First-principles data

orthorhombic V3C in No. 62 by GGA-PBEsol (remark: without LO-TO splitting) -> highest phonon wavenumber at q = 0 (without LO–TO splitting) 643 cm⁻¹
tetragonal HfCu2Zn in No. 123, fixed TiCu2Zn cell by GGA-PBEsol (remark: without LO-TO splitting) -> highest phonon wavenumber at q = 0 (without LO–TO splitting) 251 cm⁻¹
cubic nickel disilicide in No. 225 by PET-OMat-S (machine-learned potential) (remark: without LO-TO splitting) -> highest phonon wavenumber at q = 0 (without LO–TO splitting) 300 cm⁻¹
BaRhIn2 in Cmcm by r2SCAN meta-GGA (remark: without LO-TO splitting) -> highest phonon wavenumber at q = 0 (without LO–TO splitting) 157 cm⁻¹